| Formula | Space group | Functional | Remark | Result |
|---|---|---|---|---|
| magnesium zinc oxide Mg₅ZnO₆ | No. 12 | r²SCAN | - | isochoric heat capacity (50 K) 10 J/(mol K); isochoric heat capacity (100 K) 59 J/(mol K); isochoric heat capacity (200 K) 169 J/(mol K); isochoric heat capacity (298 K) 226 J/(mol K); isochoric heat capacity (600 K) 277 J/(mol K); isochoric heat capacity (1000 K) 292 J/(mol K) |
| hafnium iridium gallium boride Hf₂Ir₅GaB₂ | No. 127 | r²SCAN | - | energy above hull 32 meV/atom; cohesive energy 7.19 eV/atom; states at Fermi level 0.29 per eV per atom; unenhanced Sommerfeld coefficient 6.9 mJ/(mol K²); density 17.17 g/cm³; formation energy with spin-orbit coupling -0.814 eV/atom |
| gallium vanadate (GaVO4) | No. 63 | LDA | - | lowest optical phonon at the zone centre (negative if imaginary) 151.6 cm⁻¹; mean electronic relative permittivity 4.477; mean linear thermal expansion coefficient at 300 K 5.546 10⁻⁶/K; mean Grüneisen parameter at 300 K 0.648; heat capacity at constant pressure at 300 K 107.58 J/(mol K); entropy at 298.15 K 100.20 J/(mol K) |
| Fe₃CoAl₄ intermetallic | No. 123 | r²SCAN | - | energy above hull 15 meV/atom; cohesive energy 4.44 eV/atom; states at Fermi level 0.23 per eV per atom; unenhanced Sommerfeld coefficient 4.32 mJ/(mol K²); density 5.66 g/cm³ |
| hafnium cobalt copper phosphide Hf₄CoCuP₂ | No. 6 | r²SCAN | - | energy above hull 16 meV/atom; cohesive energy 6.00 eV/atom; states at Fermi level 0.48 per eV per atom; unenhanced Sommerfeld coefficient 9.12 mJ/(mol K²); density 11.48 g/cm³; formation energy with spin-orbit coupling -0.899 eV/atom |
| glassy Te-Ge-Se (30 at.% Ge and 27 at.% Se, balance Te) | - | r2SCAN+rVV10 | a learned potential made the glass | vibrational entropy at 300 K 5.35 k_B per atom; zero-point energy 23.3 meV/atom |
| barium copper silicide Ba₄Cu₂Si₂₁ | No. 40 | r²SCAN | - | energy above hull 0.0 meV/atom; cohesive energy 4.46 eV/atom; states at Fermi level 0.17 per eV per atom; unenhanced Sommerfeld coefficient 10.8 mJ/(mol K²); density 3.80 g/cm³ |
| Sc₅Fe₂Ag intermetallic | No. 140 | r²SCAN | - | energy above hull 78 meV/atom; cohesive energy 4.10 eV/atom; states at Fermi level 0.87 per eV per atom; unenhanced Sommerfeld coefficient 16.48 mJ/(mol K²); density 4.60 g/cm³ |